First-principles data

r²SCAN+rVV10 gives the (132) surface of CsBaI3 (Cmcm) (remark: perhaps lowered by a distortion) a surface energy per unit area of 0.3 J/m².